Simulation summary

## terbium iron oxide (TbFeO3) in R3c, No. 161
r2SCAN+U results
unit cell volume (hexagonal axes, 30 atoms): 349.8 Å³

## Ta-W-Al compound Ta2WAl in Fm-3m, No. 225
DFT-r2SCAN results
unit cell volume: 268.3 Å³
number of atoms in the cell: 16
volume per atom: 16.77 Å³

## Hf-Sn compound Hf2Sn in I4/mcm, No. 140
DFT-r2SCAN results
unit cell volume: 263.8 Å³
number of formula units Z: 4

## ZrSc3Ru4 in Im-3m
DFT-PBEsol results
unit cell volume: 257.1 Å³
number of atoms in the cell: 16

## Zr-Au-Ga compound ZrAuGa in Pnma, No. 62
r2SCAN+D3(BJ) results
unit cell volume: 212.9 Å³
number of formula units Z: 4
volume per atom: 17.74 Å³

## Hf-Ni-Au compound Hf3Ni2Au3 in P-62m, No. 189
DFT-r2SCAN results
unit cell volume (8 atoms): 136.2 Å³
volume per atom: 17.02 Å³

## niobium palladium boride (NbPdB) in Cmcm, No. 63
r2SCAN+rVV10 results
unit cell volume (12 atoms): 148.6 Å³
volume per atom: 12.38 Å³

## HgInPSe in R3m, No. 160
PET-OMAD-S (machine-learned potential) results
unit cell volume (hexagonal axes, Z = 3): 322.3 Å³

## Ti-Ni-Cu-Al compound TiNiCu4Al2 in Pmmm, No. 47
DFT-r2SCAN results
unit cell volume (8 atoms): 101.5 Å³
volume per atom: 12.69 Å³

## InBiO2 in C2/m
DFT-r2SCAN results
unit cell volume: 134.4 Å³
number of atoms in the cell: 8
volume per atom: 16.79 Å³

## Sr2LaAsO6 in Fm-3m
r2SCANh results
unit cell volume: 564.4 Å³
number of formula units Z: 4

## VMoF6 in P4/mmm
DFT-r2SCAN results
remark: doubtful: two programs disagree under PBEsol
unit cell volume (Z = 1): 126.6 Å³